Computed values

formula  symmetry  case  method  remark  result  measured
CsKSF6  P312  on the lattice of CsKSeF6  HSE06+BSE  -  binding energy E_bind of the lowest momentum-direct exciton 2.301 eV; lowest optically allowed excitonic transition energy 2.996 eV; strong-absorption onset (α = 10 μm⁻¹) 2.907 eV; 589 nm reflectivity 5.743 %; refractive index at a wavelength of 589 nm 1.630  -
tetragonal LuGe₂TaO₈  I4̄  -  HSE06+BSE  doubtful  binding energy E_bind of the lowest momentum-direct exciton 0.738 eV; lowest optically allowed excitonic transition energy 4.416 eV; n_BSE(589 nm) 2.193  -
triclinic C₂H₁₈CdN₂O₁₂S₂  P1̄  +1.6% (001) biaxial strain  HSE06+BSE  -  binding energy E_bind of the lowest momentum-direct exciton 1.435 eV; lowest optically allowed excitonic transition energy 5.438 eV; n_BSE(589 nm) 1.603  -
tetragonal Sr₂Zn₂OSe₂F₂  I4/mmm  lattice fixed to that of Ba₂Zn₂OSe₂F₂  HSE06+BSE  -  binding energy E_bind of the lowest momentum-direct exciton 0.515 eV; n_BSE(589 nm) 2.445  -
monoclinic Li₃PSe₃S  Cm  -  HSE06+BSE  -  binding energy E_bind of the lowest momentum-direct exciton 0.676 eV  -
monoclinic LaYTa₂O₈  P2  -1.2% (001) biaxial strain  HSE06+BSE  doubtful  binding energy E_bind of the lowest momentum-direct exciton 1.020 eV; n_BSE(589 nm) 2.182  -
monoclinic BaCO₃  -  at 4 GPa  HSE06+BSE  -  binding energy E_bind of the lowest momentum-direct exciton 2.211 eV; n_BSE(589 nm) 1.828  BaCO3 (aragonite type, Pnma) at ambient pressure: refractive index 1.62 (average over the principal directions)
tetragonal HfO₂  -  -  HSE06+BSE  -  binding energy E_bind of the lowest momentum-direct exciton 0.405 eV; n_BSE(589 nm) 2.249  HfO2 (phase not stated): refractive index 1.95 (infrared)
rhombohedral Mg₂ZrTiO₆  R3  +2% (112̄0) biaxial strain  HSE06+BSE  -  binding energy E_bind of the lowest momentum-direct exciton 1.118 eV; lowest optically allowed excitonic transition energy 4.419 eV; strong-absorption onset (α = 10 μm⁻¹) 4.386 eV; 589 nm reflectivity 14.23 %; refractive index at a wavelength of 589 nm 2.211  -
triclinic C₁₀H₁₀Cl₂CdN₆O₂  P1̄  -  HSE06+BSE  -  binding energy E_bind of the lowest momentum-direct exciton 2.374 eV  -
Cs2NH5  Cm  -  HSE06+BSE  -  binding energy E_bind of the lowest momentum-direct exciton 0.872 eV; lowest optically allowed excitonic transition energy 3.103 eV; n_BSE(589 nm) 1.995  -
orthorhombic C₂N₂Te  Cmce  -  HSE06+BSE  -  binding energy E_bind of the lowest momentum-direct exciton 1.419 eV; 589 nm reflectivity 11.17 %; refractive index at a wavelength of 589 nm 2.004  -
Ba2AlNbO6  Fm-3m  +1.2% uniaxial strain along [111]  HSE06+BSE  -  binding energy E_bind of the lowest momentum-direct exciton 0.771 eV; n_BSE(589 nm) 2.260  -
GaNbO4  C2/m  +3% biaxial strain in the (001) plane  HSE06+BSE  -  binding energy E_bind of the lowest momentum-direct exciton 1.058 eV; lowest optically allowed excitonic transition energy 4.412 eV; n_BSE(589 nm) 2.181  -
tetragonal Cs₃InF₆  I4/mmm  lattice fixed to that of Cs₃TlF₆  HSE06+BSE  -  binding energy E_bind of the lowest momentum-direct exciton 1.878 eV; lowest optically allowed excitonic transition energy 5.605 eV; strong-absorption onset (α = 10 μm⁻¹) 5.441 eV; 589 nm reflectivity 4.563 %; refractive index at a wavelength of 589 nm 1.543  -
rhombohedral NaYSSe  R3m  -  HSE06+BSE  -  binding energy E_bind of the lowest momentum-direct exciton 0.523 eV; lowest optically allowed excitonic transition energy 3.249 eV; n_BSE(589 nm) 2.627  -
orthorhombic CrFCl₂  Immm  +2% (001) biaxial strain  HSE06+BSE  -  binding energy E_bind of the lowest momentum-direct exciton 2.669 eV  -
Ti2PdS6  P-1  sheet, 1 layer  HSE06+BSE  -  binding energy E_bind of the lowest momentum-direct exciton 0.496 eV; lowest optically allowed excitonic transition energy 0.891 eV  -
wolframite InTaO₄  P2/c  -0.5% [010] uniaxial strain  HSE06+BSE  -  binding energy E_bind of the lowest momentum-direct exciton 0.527 eV; n_BSE(589 nm) 2.232  -
CaO2  Cmcm  -3% biaxial strain in the (001) plane  HSE06+BSE  -  binding energy E_bind of the lowest momentum-direct exciton 2.565 eV; n_BSE(589 nm) 1.753  unstrained CaO2 (tetragonal, I4/mmm): refractive index 1.895 (at 589 nm)
K3GaF6  I4/m  -  HSE06+BSE  -  binding energy E_bind of the lowest momentum-direct exciton 2.103 eV; lowest optically allowed excitonic transition energy 6.659 eV; n_BSE(589 nm) 1.468  -
scheelite LuVO₄  -  -  HSE06+BSE  doubtful  binding energy E_bind of the lowest momentum-direct exciton 0.998 eV; lowest optically allowed excitonic transition energy 3.520 eV  -